rutile tin dioxide by DFT (r2SCAN) -> electron Fröhlich coupling constant α 1.01, large electron polaron binding energy 73.0 meV, phonon-renormalised electron mass (Fröhlich polaron) 0.263 m₀, Fröhlich coupling constant for holes 2.63, large hole polaron binding energy 195.5 meV, phonon-renormalized hole mass (Fröhlich polaron) 2.592 m₀